Simulation summary

G₀W₀@r2SCAN (with r2SCAN's spin-orbit coupling added) gives TiSn2O6 (#136) a calculated minimum direct gap minus fundamental gap from G0W0 with spin-orbit coupling of 0.00 eV.